Computed values

At the r2SCAN level, W5S6 (P-31c) shows a unit cell volume (22 atoms) of 336.6 Å³ and a volume per atom of 15.30 Å³. According to r²SCAN+rVV10, Ag2SnGeBr6 (R3) has a cell volume (hexagonal axes) of 909.0 Å³, a number of formula units Z of 3 and a volume per atom of 30.30 Å³. At the MACE-MPA-0 (machine-learned potential) level, SnGeSi2Se8 (P3) shows a unit-cell volume of 472.9 Å³ and a number of formula units Z of 1. According to r2SCAN, V2O3 (Ia-3) has a unit cell volume of 818.4 Å³, a number of formula units Z of 16 and a volume per atom of 10.23 Å³. At the r²SCAN+rVV10 level, Sr2CaRh (Cmcm) shows a conventional cell volume of 549.9 Å³ and a number of atoms in the cell of 16. At the r²SCAN+rVV10 level, Tl2PuBrCl4 (R-3m) shows a volume of the unit cell (hexagonal axes, Z = 3) of 733.0 Å³. According to r2SCAN, K4HfCS6 (Imm2) has a conventional cell volume (Z = 2) of 693.4 Å³ and a volume per atom of 28.89 Å³. According to r2SCAN, Ag2CO3 (P21/m) has a cell volume V (12 atoms) of 150.1 Å³. According to r2SCAN, Mn3Zn2Ge5 (Aem2) has a volume of the conventional unit cell of 1281 Å³ and a number of formula units Z of 8. At the PBEsol level, Sn2GeSeTe2 (P3m1) shows a unit cell volume of 334.3 Å³ and a number of formula units Z of 2. At the r2SCAN level, ScTiCuGa (F-43m) shows a volume of the conventional unit cell (16 atoms) of 264.2 Å³. At the HSEsol level, RbPS3 (P212121) shows a unit cell volume of 568.6 Å³ and a number of formula units Z of 4. At the PBE level, PbHg2SSe2 (P-3m1) shows a volume of the conventional unit cell (6 atoms) of 150.2 Å³. At the r2SCAN level, DyAgZrS4 (Imma) shows a unit-cell volume (28 atoms) of 661.4 Å³. According to r²SCAN+rVV10, ZrPd8 (I4/mmm) has a unit cell volume of 273.7 Å³, a number of atoms in the cell of 18 and a volume per atom of 15.20 Å³. According to r²SCAN+D4, IrTe6Br3 (R-3c) has a unit cell volume (hexagonal axes) of 1883 Å³, a number of atoms in the cell of 60 and a volume per atom of 31.38 Å³. According to LDA, Si4C3Ge (P3m1) has a unit cell volume of 101.2 Å³ and a number of formula units Z of 1. According to Stillinger-Weber (force field), Zn2STe (R3m) has a unit-cell volume (hexagonal axes) of 291.3 Å³ and a number of formula units Z of 3. According to HISS, InGaNSb (R3m) has a volume of the conventional unit cell (hexagonal axes) of 496.0 Å³, a number of atoms in the cell of 24 and a volume per atom of 20.67 Å³. According to r2SCAN, TiRhP (P-62m) has a unit cell volume (Z = 3) of 123.6 Å³. At the HSE06 level, Cs2Li3At5 (C2/m) shows a conventional cell volume (20 atoms) of 860.5 Å³. At the PBEsol level, BaSnZr2O6 (P4/mmm) shows a volume of the conventional unit cell of 144.1 Å³ and a number of formula units Z of 1. According to PBEsol, PbGe4SeSTe3 (Cm) has a conventional cell volume of 1008 Å³ and a number of atoms in the cell of 40. According to PBEsol, potassium hexachlorotantalate(IV) (K2TaCl6) (Fm-3m) has a volume of the unit cell (36 atoms) of 925.8 Å³. At the r²SCAN+rVV10 level, K6ZnP5 (Pmmn) shows a volume of the conventional unit cell (24 atoms) of 689.8 Å³. At the r²SCAN+D3(BJ)-ATM level, Hf3TiN4 (Cmmm) shows a unit cell volume of 177.2 Å³ and a number of formula units Z of 2. At the r2SCAN level, Ta4MnB5 (Cmcm) shows a unit cell volume of 430.0 Å³ and a number of formula units Z of 4. According to SevenNet-l3i5 (machine-learned potential), NiAu (C2/m) has a cell volume V (8 atoms) of 116.6 Å³ and a volume per atom of 14.58 Å³. At the LAK level, triiron silicide (Fe3Si) (Fm-3m) shows a volume of the unit cell (Z = 4) of 190.6 Å³. According to HSE06, NaLu2HF6 (C2) has a unit cell volume of 1018 Å³, a number of formula units Z of 8 and a volume per atom of 12.72 Å³. According to LDA, TiCdGa2 (P4/mmm) has a cell volume of 63.14 Å³ and a number of atoms in the cell of 4. According to HSE06, Fe4Al3Ge (P4/mmm) (remark: doubtful: it relaxed to a cell whose proportions differ from the given one's by over 8%) has a cell volume of 98.98 Å³ and a number of formula units Z of 1.